Nb2W (space group #164) / DFT-PBEsol / conventional cell volume: 50.21 Å³ / number of formula units Z: 1 / volume per atom: 16.74 Å³
CaPbTi2O6 (space group Amm2) / DFT-PBE / unit cell volume: 264.4 Å³ / number of atoms in the cell: 20
Au3Cu5 (space group #65) / DFT-r2SCAN / volume of the conventional unit cell (16 atoms): 221.6 Å³
Pb2HfSnO6 (space group #25) / DFT-PBEsol / unit cell volume (Z = 1): 139.3 Å³
Ti2AuNiCu2In2 (space group #115) / r²SCAN+rVV10 / volume of the conventional unit cell: 122.2 Å³ / number of formula units Z: 1
Pb2SSe (space group #160) / r²SCAN+rVV10 / volume of the conventional unit cell (hexagonal axes): 340.7 Å³ / number of formula units Z: 3
FeTiO3 (space group Pna21) / r²SCAN+U / volume of the conventional unit cell: 204.6 Å³ / number of atoms in the cell: 20 / volume per atom: 10.23 Å³
ZnSnO2 (space group #99) / SevenNet-0+D3(BJ) (machine-learned potential) (remark: doubtful: it relaxed to a cell whose proportions differ from the given one's by over 8%) / cell volume: 60.58 Å³ / number of formula units Z: 1 / volume per atom: 15.14 Å³
Ba3Cd2Sb4 (space group #12) / PET-OMat-S (machine-learned potential) / unit cell volume: 649.1 Å³ / number of formula units Z: 2
CrSnO4 (space group #65) / DFT-PBEsol / cell volume (Z = 2): 129.8 Å³
R8 Ge (space group #148) / PET-OMAD-S (machine-learned potential) / volume of the unit cell (hexagonal axes): 489.4 Å³ / number of atoms in the cell: 24
GaAl3P2As2 (space group #156) / PET-MAD-S 1.6 (machine-learned potential) / cell volume V: 173.4 Å³ / number of formula units Z: 1
tetragonal CsAuBr3 perovskite (space group #139) / r²SCAN+rVV10 / cell volume V: 664.4 Å³ / number of formula units Z: 4
VPdNi4 (space group #216) / DFT-r2SCAN / unit cell volume: 278.4 Å³ / number of formula units Z: 4
alpha-Sn / DFT-r2SCAN / volume of the conventional unit cell (8 atoms): 283.1 Å³ / volume per atom: 35.39 Å³
BaAg3Ge (space group #107) / WC / unit cell volume (10 atoms): 232.8 Å³ / volume per atom: 23.28 Å³
Pd2Si (space group #189) / OFR2 / unit cell volume: 125.7 Å³ / number of atoms in the cell: 9
SnPb6GeSe8 (space group #8) / rVV10 / unit cell volume: 1007 Å³ / number of formula units Z: 2
chalcopyrite ZnSnP2 (space group #122) / PET-OMat-S (machine-learned potential) / cell volume: 371.5 Å³ / number of formula units Z: 4 / volume per atom: 23.22 Å³
SnSi2O6 (space group #5) / rigid-ion Morse (force field) (remark: doubtful: it relaxed to a cell whose proportions differ from the given one's by over 8%) / volume of the conventional unit cell: 266.9 Å³ / number of formula units Z: 2
MgWO4 (space group C2/m) / r²SCANh / cell volume: 302.2 Å³ / number of atoms in the cell: 24
Ba6NaCd2In3 (space group #71) / DFT-PBEsol / cell volume V: 886.8 Å³ / number of atoms in the cell: 24
ordered Hf0.75Zr0.25O2 (space group #111) / BLYP / unit cell volume: 142.2 Å³ / number of atoms in the cell: 12
MgCo3Ni3Sn6 (space group #35) / DFT-PBEsol / conventional cell volume (26 atoms): 409.8 Å³